Computed values

r²SCAN run on Zr₃GeP (Cmcm, orthorhombic) finished: computed VBM–CBM gap = 0.00 eV
r²SCAN+U run on Rb2Mn(SeO4)2·6H2O (P21/c) finished: nearest-neighbour bond length d(H–O) = 0.98 angstrom, nearest-neighbour bond length d(Se–O) = 1.64 angstrom, nearest-neighbour bond length d(Mn–O) = 2.14 angstrom, nearest-neighbour bond length d(Rb–O) = 2.88 angstrom
r²SCAN run on CuₓPd₁₋ₓRhO₂ (x = 0.267) (R3̄m, rhombohedral), disordered solid solution finished: cell volume per atom = 12.0 Å3/atom
optB86b-vdW run on Ga₂GeSi₂Te₃ (R3m, rhombohedral) finished: cell volume per atom = 27.2 Å3/atom
MACE-MPA-0 (machine-learned potential) run on Ba₃SiSe₅ (I4/mcm, tetragonal) finished: lowest optical-branch frequency at the BZ center (negative for an imaginary mode) = 17.44 cm^-1
r²SCAN+rVV10 run on HgGdCsSe₃ (Cmcm, orthorhombic) finished: spacing between the uppermost valence band and the next one of like spin = 0.05 eV
r²SCAN run on BaPdAuIn2 (P4/nmm), (101) surface, ending in Ba over PdIn finished: Ba surface-atom displacement along the outward normal, referenced to the slab center = -0.28 angstrom
HSE06 run on K7Ba2Ta3Se15 (P21) finished: computed VBM–CBM gap = 0.50 eV
r²SCAN with spin–orbit coupling run on C₆H₄ClNO₃ (P2₁/c, monoclinic) finished: energy separation of the spin-split valence bands = 0.00 meV, linear-in-k valence-band spin-splitting parameter = 0.00 eV Å, spin splitting of the conduction band = 0.00 meV, coefficient α of the linear-in-k spin splitting in the conduction band = 0.00 eV Å
HSE06 with spin–orbit coupling run on Au₂CaF₁₂ (C2, monoclinic), holes in the valence band (remark: The holes are so heavy that they may hop rather than move in bands, which the calculation assumes) finished: Seebeck coefficient at 300 K and a carrier concentration of 1e+18 cm⁻³ = 839 uV/K, Seebeck coefficient at 300 K and a carrier concentration of 1e+19 cm⁻³ = 640 uV/K, Seebeck coefficient at 300 K and a carrier concentration of 1e+20 cm⁻³ = 442 uV/K, Seebeck coefficient at 300 K and a carrier concentration of 1e+21 cm⁻³ = 244 uV/K
r²SCAN+rVV10 run on C₈H₁₄N₄O₄ (P1̄, triclinic) finished: occupation n_2p per N atom = 3.7, band center ε_2p − E_VBM of occupied N states = -5.70 eV
r²SCAN+rVV10 run on ordered Sr₀.₅Ca₀.₅Se (P4/nmm, tetragonal) finished: pressure coefficient of the band gap dE_g/dP = -46.4 meV/GPa, computed V(dE_g/dV) = 2.30 eV, computed direct-gap volume deformation potential aV = 2.30 eV, bulk modulus −V(∂P/∂V) = 49.6 GPa
r²SCAN run on InAg₂SbSe₄ (I4̄m2, tetragonal) finished: N(EF) with SOC = 0.23 per eV per atom
r²SCAN with spin–orbit coupling run on MnV₆Ge (Pm3̄, cubic) finished: orbital moment μL of V for spins parallel to the a axis = -0.006 μ_B
r²SCAN+U and HSE06 run on MnGe₂F₆ (P2₁/c, monoclinic) finished: centre of the most intense infrared absorption band = 429 cm^-1, absolute infrared intensity of the most intense band = 628 km/mol, infrared intensity sum = 2635 km/mol, frequency of the highest polar LO mode = 578 cm^-1
r²SCAN run on InIrZrMg (F4̄3m, cubic), at 600 K finished: median phonon MFP for thermal transport = 11 nm, median group speed of heat-conducting phonon modes = 2.2 km s⁻¹, median τ of heat-carrying phonons = 4.6 ps
r²SCAN run on Ba2ZnSn (Fm-3m) finished: optical dielectric constant (real part, 633 nm) = 0.02, ε″(633 nm) = 23
HSE06 run on ordered PbS₀.₅Se₀.₃₇₅Te₀.₁₂₅ (P1̄, triclinic) finished: computed width of the largest electronic gap close to EF = 0.899 eV, computed highest occupied to lowest unoccupied eigenvalue gap = 0.899 eV
PBEsol run on Ag₂B (P6₃/mmc, hexagonal) finished: lowest optical-branch frequency at the BZ center (negative for an imaginary mode) = 58.56 cm^-1
r²SCAN+rVV10 run on α-MoHg₂O₄ finished: enthalpy of formation = -1.40 eV/atom
PET-OMAD-S (machine-learned potential) run on AuK₂Rb₂Br₂Cl (P2/m, monoclinic) finished: cell volume per atom = 36.8 Å3/atom
r²SCAN+rVV10 run on glassy titanium niobium oxide (Nb/(Ti+Nb) = 0.08) (remark: a learned potential made the glass) finished: harmonic cV at 100 K = 0.234 kJ/(kg K), harmonic cV at 150 K = 0.382 kJ/(kg K), harmonic cV at 200 K = 0.500 kJ/(kg K), harmonic cV at 250 K = 0.590 kJ/(kg K), harmonic cV at 300 K = 0.656 kJ/(kg K), harmonic cV at 400 K = 0.742 kJ/(kg K)
r²SCAN run on BeCdS₂ (Pna2₁, orthorhombic) (remark: without LO-TO splitting) finished: highest phonon wavenumber at q = 0 (without LO–TO splitting) = 556 cm^-1
the study of a defect (r²SCAN, along one configuration coordinate) run on alpha-TeO₂, Y incorporated on the Te sublattice (Y_Te) finished: FWHM of the defect emission band at 300 K = 0.60 eV, Huang-Rhys factor of the defect = 14.8